First-principles data

At the DFT-HSE06 level, AuCuAg2 in P4/mmm (remark: doubtful: the cell and its end members may not have kept one structure) shows an energy relative to the composition-weighted average of AuCu3 and AuAg3 in their Pm-3m forms of 44.51 meV atom⁻¹.